Calculated properties

crystal	symmetry	method	L*	a*	CIELAB b* (+ yellow, − blue)	colour coordinate C* (CIELAB)
Sr2Rh5Ga4	Fmmm	DFT (r2SCAN)	77	0.00	5	5
CaAuIn3	I4mm	DFT (r2SCAN)	83	-2	0.00	2
ScPdCuSi2	I-4m2	DFT (r2SCAN)	74	1	1	2
Pd2CuAu3In3	P-62m	DFT (r2SCAN)	83	8	11	13
B2 nickel monoaluminide	-	DFT (r2SCAN)	66	1	-17	17
La2RhAgIn	P2_1/m	DFT (r2SCAN)	77	0.00	1	1
Pd12Sn3Sb	P4/mmm	DFT (r2SCAN)	85	0.00	3	3
LaInBi2	P4/mmm	r²SCAN+rVV10	82	2	3	4